{"formula": "Rb2InNpBr6", "sg": "#14", "xc": "r²SCAN+rVV10", "enthalpy of formation [eV/atom]": -1.71}
{"formula": "RbSr10SnSb9", "sg": "#45", "xc": "r²SCAN+rVV10", "average volume per atom [Å3/atom]": 34.5}
{"formula": "Nb3MnP4", "sg": "#194", "xc": "r²SCAN+rVV10", "magnetic moment [μB per atom]": 0.00}
{"formula": "Ag4Zn", "sg": "#12", "case": "(110)-oriented surface, 10.2 Å thick layer", "xc": "DFT-HSE06", "remark": "doubtful: it includes the strain energy of another functional's geometry", "γ_surf [J/m^2]": 0.99}